First-principles data

## Au$_{6}$BaZn$_{12}$ [R-3m]
r²SCAN results
energy above hull (E$_{hull}$): 45 meV/atom
E$_{coh}$ per atom: 2.39 eV/atom
density of states at the Fermi energy: 0.27 per eV per atom
γ$_{band}$: 12.2 mJ/(mol K²)
mass per unit volume: 10.17 g/cm3
ΔH$_{f}$ (incl. SOC): -0.288 eV/atom

## AlLaO$_{3}$ [P2$_{1}$/m]
GGA-PBEsol results
lowest optical-branch frequency at the BZ center (negative for an imaginary mode): 98.94 cm-1
directionally averaged linear coefficient of thermal expansion (CTE) at room temperature: 6.553 ppm/K
thermodynamic Grüneisen parameter γ$_{th}$ at room temperature: 1.035
C$_{P}$(T = 300 K): 95.00 J/(mol K)
entropy (298.15 K): 94.95 J/(mol K)
measured: La2Al2O6 (R-3c): heat capacity 185.29 J/(mol K) (298 K); AlLaO3 (pseudocubic perovskite, R-3c): linear thermal expansion coefficient 10 10⁻⁶/K (single crystal)

## ordered Hg$_{0.5}$Cd$_{0.5}$Te [P3m1]
r2SCAN+rVV10 results
constant-volume heat capacity (Cv, 50 K): 28.8 J/(mol K)
constant-volume heat capacity (Cv, 100 K): 42.0 J/(mol K)
constant-volume heat capacity (Cv, 200 K): 47.6 J/(mol K)
constant-volume heat capacity (Cv, 298 K): 48.8 J/(mol K)
constant-volume heat capacity (Cv, 600 K): 49.6 J/(mol K)
constant-volume heat capacity (Cv, 1000 K): 49.8 J/(mol K)

## Pd$_{5}$Zn$_{2}$ [C2/c]
r²SCAN results
energy above hull (E$_{hull}$): 35 meV/atom
E$_{coh}$ per atom: 3.73 eV/atom
density of states at the Fermi energy: 0.38 per eV per atom
γ$_{band}$: 6.30 mJ/(mol K²)
mass per unit volume: 10.86 g/cm3

## CrGe [P2$_{1}$3]
r²SCAN results
vibrational entropy at 50 K: 4.8 J/(mol K)
vibrational entropy at 100 K: 19.6 J/(mol K)
vibrational entropy at 200 K: 45.6 J/(mol K)
vibrational entropy at 298 K: 63.6 J/(mol K)
vibrational entropy at 600 K: 97.4 J/(mol K)
vibrational entropy at 1000 K: 122.6 J/(mol K)

## URh5Zn2 [I4/mmm, no. 139]
r²SCAN results
energy above hull (E$_{hull}$): 0.0 meV/atom
E$_{coh}$ per atom: 5.05 eV/atom
density of states at the Fermi energy: 0.48 per eV per atom
γ$_{band}$: 9.12 mJ/(mol K²)
mass per unit volume: 12.56 g/cm3
ΔH$_{f}$ (incl. SOC): -0.623 eV/atom

## Ti6AlBi2 [P-62m]
r²SCAN results
energy above hull (E$_{hull}$): 35 meV/atom
E$_{coh}$ per atom: 4.28 eV/atom
density of states at the Fermi energy: 0.25 per eV per atom
γ$_{band}$: 5.31 mJ/(mol K²)
mass per unit volume: 7.04 g/cm3
ΔH$_{f}$ (incl. SOC): -0.230 eV/atom

## Ge$_{4}$La$_{2}$Rh$_{3}$Ta [P-4m2]
r²SCAN results
energy above hull (E$_{hull}$): 95 meV/atom
E$_{coh}$ per atom: 5.56 eV/atom
density of states at the Fermi energy: 0.65 per eV per atom
γ$_{band}$: 15.4 mJ/(mol K²)
mass per unit volume: 9.13 g/cm3
ΔH$_{f}$ (incl. SOC): -0.791 eV/atom

## CoHf$_{6}$Te$_{2}$ [P-62m]
PBEsol+DMFT results
electronic specific heat coefficient C$_{el}$/T: 11.646 mJ/(mol K²)

## CuIn$_{3}$Sc$_{3}$Si$_{2}$ [P-62m]
r²SCAN results
energy above hull (E$_{hull}$): 138 meV/atom
E$_{coh}$ per atom: 4.08 eV/atom
density of states at the Fermi energy: 0.47 per eV per atom
γ$_{band}$: 9.99 mJ/(mol K²)
mass per unit volume: 5.77 g/cm3

## CNNbZr [Pmma]
PBEsol+DMFT results
electronic specific heat coefficient C$_{el}$/T: 1.916 mJ/(mol K²)

## Co$_{5}$Cr, thin (100)-oriented layer, about 7 Å thick ({110} on the underlying cubic axes)
PBEsol+DMFT results
electronic specific heat coefficient C$_{el}$/T: 67.56 mJ/(mol K²)